Calculated properties

## Ni4Pt4Cu5 in I4/m
r²SCAN results
density of states at the Fermi level with spin-orbit coupling: 0.75 per eV per atom
atomization energy per atom with SOC: 4.57 eV/atom

## InGa₄As₄P in Imm2
PET-MAD-S 1.6 (machine-learned potential) results
lowest zone-centre optic mode frequency (negative when imaginary): 51.71 cm-1
mean phonon thermal conductivity κph at a temperature of 300 K: 17.35 W/m·K
mean phonon thermal conductivity κph at room temperature, excluding phonon-isotope scattering: 17.55 W/m·K

## Ag5Se2F2 in C2/m
r²SCAN results
Fermi-level density of states: 0.35 per eV per atom

## CuAl₃As₂Se₂ in P4̄m2
r²SCAN results
cell volume per atom: 22.2 Å^3/atom

## Ba₂CuSi in R3m
r²SCAN+rVV10 results
energy of cohesion: 3.66 eV/atom
density: 4.21 g/cm³

## AcInIO₆ in P312
HSE results
maximum absolute site-projected moment within O spheres: 0.13 μB
maximum absolute site-projected moment within I spheres: 0.11 μB

## Nd₆TcO₁₂ in R3̄
r²SCAN results
cell volume per atom: 15.2 Å^3/atom

## Co8Al in I4/mmm, (100) surface, 11.1 Å film
SevenNet-l3i5 (machine-learned potential) results
surface energy γ: 2.46 J m⁻²

## Bi₂MgO₆ in P4₂/mnm
HSE results
computed min. direct gap: 1.04 eV
observed: band gap 1.8 eV (approximate, n-type conducting)

## MgFeCrO4 in Imma
r²SCAN+U results
hole effective density of states (Nv) at room temperature: 3.2e+19 cm⁻³
E(VB) − E(VB−1) in the spin channel of the valence-band maximum: 0.20 eV
energy spacing ΔE between the α- and β-spin valence-band tops: 0.54 eV

## SrPd₆Ga₄ in P6̄m2
r²SCAN results
colour parameter L*: 78
colour parameter a*: 1
CIELAB yellow-blue coordinate b*: 2
CIELAB chroma C*: 2

## MgSO4 in Cmcm, Li on Mg's site
DD-RSH-CAM results
remark: further charges may be stable
E(-/0) - E_VBM: 2.62 eV
E_CBM - E(-/0): 8.08 eV